Au3VTe4 in P-43m; r2SCAN+rVV10; unit-cell volume 235.8 Å³; number of formula units Z 1
Sc₂TeSe in P4/mmm; PBEsol; unit cell volume (4 atoms) 88.62 Å³
RhSc₆P₂ in P-62m; r2SCAN+D3(BJ)-ATM; cell volume V 170.9 Å³; number of atoms in the cell 9
wurtzite indium monophosphide; PBE+D3(BJ); cell volume V (Z = 2) 103.1 Å³; volume per atom 25.78 Å³
Pd₂Ta₂GeSi in Pmc2₁; r2SCAN; volume of the unit cell (12 atoms) 184.1 Å³
TaZrSr₂O₆ in Fm-3m; r2SCAN; volume of the unit cell (Z = 4) 547.1 Å³; volume per atom 13.68 Å³
FeBr₃ (iron tribromide) in P1; PBE; conventional cell volume (Z = 4) 631.2 Å³
C₅H₅Cl₂N₃ in Iba2; r2SCAN+rVV10; volume of the conventional unit cell 1290 Å³; number of formula units Z 8